Calculated properties

Calculations on NaBeF₃ (I4̄, #82) with r2SCAN+rVV10 yield a ΔEf of -3.30 eV per atom.
Calculations on K₂NaLaP₂ (Ibam, #72) with DFT-HSE06 yield a calculated smallest direct gap of 1.87 eV.